First-principles data

the Bethe-Salpeter equation (on r²SCAN's bands) run on silicon disulfide (P4_2/nmc) finished: Eb^BSE (lowest singlet exciton) = 0.284 eV, energy difference ΔE between the first non-dark singlet state and the lowest singlet state = 82 meV
the Bethe-Salpeter equation (on r²SCAN's bands) run on potassium magnesium niobium oxide K2MgNb4O8 (R-3m), gap: G0W0 finished: Eb^BSE (lowest singlet exciton) = 0.192 eV, total oscillator strength of the lowest bright exciton = 1.48 per nm³, first bright exciton's oscillator strength in its most strongly absorbed polarisation = 2.2 per nm³
the Bethe-Salpeter equation (on r²SCAN's bands) run on HNdO2 (P2_1) finished: Eb^BSE (lowest singlet exciton) = 0.444 eV, energy difference ΔE between the first non-dark singlet state and the lowest singlet state = 0.000 meV
the Bethe-Salpeter equation (on r²SCAN's bands) run on Sr3Sc4O9 (R3) finished: Eb^BSE (lowest singlet exciton) = 0.847 eV, ΔEST = 97.6 meV, first bright exciton's oscillator strength in its most strongly absorbed polarisation = 0.7 per nm³, total oscillator strength of the lowest bright exciton = 0.22 per nm³, energy difference ΔE between the first non-dark singlet state and the lowest singlet state = 0.000 meV, energy of the first bright exciton relative to the lowest singlet exciton = 0.000 meV
the Bethe-Salpeter equation (on r²SCAN's bands) run on HfGeBr6 (R3), gap: HSE06 finished: Eb^BSE (lowest singlet exciton) = 0.880 eV, energy of the first bright exciton relative to the lowest singlet exciton = 0.000 meV, energy difference ΔE between the first non-dark singlet state and the lowest singlet state = 0.000 meV, total oscillator strength of the lowest bright exciton = 5.05 per nm³, first bright exciton's oscillator strength in its most strongly absorbed polarisation = 7.6 per nm³, ΔEST = 210.2 meV